Task: estimate the r²SCAN result for rhombohedral MgZrO3 (magnesium zirconium trioxide) (No. 161) (remark: signs depend on the cell's orientation).
Answer: piezoelectric constant d15 7.7 pC/N, piezoelectric constant d22 2.6 pC/N, piezoelectric constant d31 -1.1 pC/N and piezoelectric constant d33 -1.4 pC/N

Q: What does r²SCAN+U give for tetragonal VFeAsO6 (No. 102)?
A: The ab-plane effective electron mass is 4.8 m₀.

Task: estimate the HSE06 result for Mg substituting for Cu in stannite Cu2CdGeSe4 (I-42m) (1 in 8).
Answer: calculated E_LUMO − E_HOMO 0.000 eV

Q: What does r²SCAN + spin-orbit coupling give for trigonal TiCaSeO6 (No. 163)?
A: The spin-splitting energy ΔE (VB) is 0.00 meV, the valence-band linear Rashba/Dresselhaus spin-splitting coefficient is 0.00 eV Å, the spin-orbit-induced spin splitting in the conduction band is 0.00 meV and the SOC-induced spin-splitting parameter α (conduction band) is 0.00 eV Å.

Task: estimate the r²SCAN result for Y3NbO7 (P-1).
Answer: elastic constant C11 295 GPa, elastic constant C12 114 GPa, elastic constant C13 118 GPa, elastic constant C22 249 GPa, elastic constant C23 96.1 GPa and elastic constant C33 293 GPa

Task: estimate the r²SCAN result for tetragonal AuLaOSe (No. 100).
Answer: energy above the convex hull 81 meV atom⁻¹, crystal binding energy relative to isolated atoms 5.27 eV per atom, density ρ 8.88 g cm⁻³ and E_form (SOC) -2.080 eV per atom

Task: estimate the r²SCAN result for hexagonal Mn3C (trimanganese carbide) (No. 182).
Answer: N_3d(E_F) of Mn in states/(eV·Mn atom) 0.80 and N_2p(E_F) of C in states/(eV·C atom) 0.13

Q: What does HSE06 give for ZnMnCl6 (P-31m)?
A: The calculated min. direct gap is 2.19 eV.

Task: estimate the r²SCAN+rVV10 result for Cu2InGaTe4 (I-4).
Answer: vibrational free energy F_vib at T = 50 K 22 meV atom⁻¹, vibrational free energy F_vib at T = 100 K 16 meV atom⁻¹, vibrational free energy F_vib at T = 200 K -10 meV atom⁻¹, vibrational free energy F_vib at T = 298 K -48 meV atom⁻¹, vibrational free energy F_vib at T = 600 K -207 meV atom⁻¹ and vibrational free energy F_vib at T = 1000 K -479 meV atom⁻¹

Q: What does HSE06 give for the Va_{Se} defect in rhombohedral BiAsSe3 (No. 160) (3a site at (0, 0, 0.82)) (remark: further charges may be stable)?
A: The (2+/+) charge transition level above the VBM is 0.77 eV, the (2+/+) charge transition level below the CBM is 0.00 eV, the (+/0) charge transition level above the VBM is 0.77 eV and the donor ionization energy (+/0) is 0.00 eV.

Task: estimate the HSE06 result for inverse spinel nickel cobalt oxide (No. 74).
Answer: magnitude of the largest Co magnetic moment within atomic spheres 2.46 Bohr magnetons, magnitude of the largest Ni magnetic moment within atomic spheres 0.99 Bohr magnetons and magnitude of the largest O magnetic moment within atomic spheres 0.13 Bohr magnetons

Q: What does rSCAN give for HfAuAl (F-43m)?
A: The average electron effective mass is 0.38 m₀.

Q: What does r²SCAN+U+rVV10 give for triclinic Co2SrCsBr8 (No. 2)?
A: The mean atoms-in-molecules (AIM) charge on Cs is 0.87 e, the mean atoms-in-molecules (AIM) charge on Sr is 1.61 e, the mean atoms-in-molecules (AIM) charge on Co is 1.10 e and the mean atoms-in-molecules (AIM) charge on Br is -0.58 e.

Q: What does PET-OMat-S (machine-learned potential) give for the (101) surface of Zr2TiGa2 (P4/mbm) (8.3 Å film)?
A: The γ_surf is 1.8 J/m^2.

Q: What does r²SCAN give for hexagonal SnNbNi2 (No. 194)?
A: The density of states at the Fermi level with spin-orbit coupling is 0.69 per eV per atom.

Q: What does r²SCAN give for a (101) slab of MnP-type tungsten monophosphide (remark: on (101), with the saddle 0.16 eV below the gas)?
A: The energy barrier for dissociating gaseous H2O on the surface (r²SCAN) is 0.00 eV.

Task: estimate the r²SCAN+U result for rhombohedral Mn3CoMgO8 (No. 166).
Answer: Mn–O nearest-neighbor distance 1.90 Å, Mg–O nearest-neighbor distance 2.06 Å and Co–O nearest-neighbor distance 2.12 Å

Task: estimate the r²SCAN result for YPd6Ga4 (P-6m2).
Answer: mean atoms-in-molecules (AIM) charge on Y 1.81 e, mean atoms-in-molecules (AIM) charge on Pd -0.57 e and mean atoms-in-molecules (AIM) charge on Ga 0.40 e

Q: What does r²SCAN give for a (101) slab of monoclinic Na2SnO3 (sodium metastannate) (No. 15) (O termination above Na2SnO, from the bulk band edges)?
A: The surface electron affinity (EA) is 2.3 eV.

Q: What does r²SCAN+rVV10 give for triclinic C12H12O7 (No. 2)?
A: The electron eff. mass (5° off the (100) normal) is 3.4 m₀ and the conduction-band effective mass at 2° to the b direction is 9.2 m₀.

Q: What does HISS give for monoclinic C18H10Br2N2 (No. 14)?
A: The calculated direct gap E_g,dir is 3.268 eV and the hole effective mass m_h* harmonically averaged over directions is 2.807 m₀.

Q: What does r²SCAN+U+rVV10 shifted to the HSE06 gap give for trigonal PuMnI6 (No. 162)?
A: The refractive index n (λ → ∞) is 2.38, the electronic contribution to the dielectric constant is 5.66, the refractive index at 589 nm is 2.23, the static electronic birefringence is 0.258, the refractive-index anisotropy at 589 nm is 0.261 and the direct absorption onset at α = 1 μm⁻¹ is 1.25 eV.

Q: What does r²SCAN+rVV10 give for rhombohedral MgRb3CsBr6 (No. 167)?
A: The bulk modulus is 16 GPa.

Task: estimate the r²SCAN+rVV10 result for monoclinic MnSbTe (No. 14).
Answer: μ_0M_s 0.59 T and spin polarization of the density of states at the Fermi level 71 %